DFT results

Q: What does HSE06 give for Ti2GeO6 [Pnnm, #58]?
A: The calculated direct band gap is 3.27 eV and the calculated fundamental gap including spin–orbit effects is 3.27 eV.

Q: What does HSE06 give for Lu3Sc2Al3O12 [Ia-3d]?
A: The calculated direct band gap is 6.37 eV.